Simulation summary

Task: estimate the DFT (r2SCAN) result for Au3ZnSb2 (I4/mmm).
Answer: magnitude of the Sb quadrupole coupling constant 53.8 MHz and highest pure quadrupole resonance frequency of antimony 16.1 MHz

Q: What does MACE-MPA-0 (machine-learned potential) give for MgLaPd4In2 (R-3m)?
A: The elastic constant C44 is 23.89 GPa, the isotropic Poisson ratio (VRH) is 0.356, the longitudinal sound velocity vl (polycrystalline) is 3.572 km/s, the transverse acoustic velocity vT in polycrystalline form is 1.691 km/s and the Debye temperature derived from elastic moduli is 208.7 K.

Task: estimate the r2SCAN+U result for CaLaNiO4 (I4mm).
Answer: closest Ni–O contact distance 1.89 Å, closest La–O contact distance 2.30 Å and closest Ca–O contact distance 2.35 Å

Task: estimate the r2SCAN+rVV10 result for PbEu2S3 (P-3m1).
Answer: bare plasma frequency ωpl 0.45 eV, rms band velocity at the Fermi level 1.65 ×10⁵ m/s, figure of merit ρ0λ 514 ×10⁻¹⁶ Ω m², lowest plasma frequency ωp 0.27 eV, highest plasma frequency ωp in any direction 0.52 eV and ρλ along the most favorable axis 399 ×10⁻¹⁶ Ω m²

Task: estimate the DFT (r2SCAN) result for AgAu7Al2 (I4/mmm).
Answer: maximum ρλ over the transport axes 11.9 ×10⁻¹⁶ Ω m²

Task: estimate the r2SCAN+rVV10 result for Sn(BF4)2 (C2/m).
Answer: stiffness coefficient c44 7.6 GPa, stiffness coefficient c55 26.8 GPa, stiffness coefficient c66 6.8 GPa, stiffness coefficient c15 -5.5 GPa, stiffness coefficient c25 -7.3 GPa and stiffness coefficient c35 0.9 GPa

Q: What does DFT (r2SCAN) give for Hf5Si4 (P4_12_12) (at T = 300 K)?
A: The third-order anharmonic force in classically sampled thermal configurations as a percent of the harmonic force is 12, the percentage share of four-phonon interactions in the scattering of heat-conducting phonons is 5 and the percentage of lattice thermal conductivity from wave-like tunnelling is 2.

Q: What does DFT (r2SCAN) give for the Mössbauer hyperfine parameters of 121Sb in La2Rh12Sb7 (P-3)?
A: The ⟨δ⟩ relative to InSb is 2.36 mm/s.

Q: What does r2SCAN with HSE06 band edges give for the V(Sn) defect in Al2Sn(BO3)2F2 (I4_1/amd) (remark: further charges may be stable)?
A: The unpaired-electron count n_unp at a net charge of -1 is 1 and the unpaired-electron count n_unp at a net charge of -2 is 0.00.

Task: estimate the DFT (r2SCAN) result for CaBiO3 (R3).
Answer: static dielectric constant ε0 18.1

Task: estimate the r2SCAN+U result for Ti3NbO8 (P2/m).
Answer: Nb-site Vzz -1.81 ×10²¹ V/m², niobium electric field gradient (EFG) asymmetry parameter 0.82, magnitude of the Nb quadrupole coupling constant 14.0 MHz and highest pure quadrupole resonance frequency of niobium 2.20 MHz

Task: estimate the hybrid DFT (HSE06) result for the (100) surface of ZrNiGe (Pnma) (9.8 Å thick film).
Answer: electronic DOS in a window of about ±0.2 eV centered on the Fermi energy 0.360 states/eV per atom